* Ta4Ru5In (space group P4/mmm), 99Ru Mössbauer spectrum: r2SCAN average isomer shift relative to Ru metal -0.15 mm/s
* orthorhombic Zr6FeRu5 (space group No. 71), Mössbauer signal from 99Ru nuclei: r2SCAN average isomer shift relative to Ru metal -0.01 mm/s
* monoclinic Sr7Ru4O19 (space group No. 12), Mössbauer signal from 99Ru nuclei: r2SCAN average isomer shift relative to Ru metal 0.31 mm/s
* orthorhombic ordered Hf0.25Ti0.75Ru (space group No. 47), Mössbauer signal from 99Ru nuclei: r2SCAN average isomer shift relative to Ru metal -0.01 mm/s
* monoclinic La4Ru2Pt (space group No. 9), Mössbauer signal from 99Ru nuclei: r2SCAN average isomer shift relative to Ru metal 0.02 mm/s
* orthorhombic MnRu5Al6 (space group No. 71), Mössbauer signal from 99Ru nuclei: r2SCAN average isomer shift relative to Ru metal -0.41 mm/s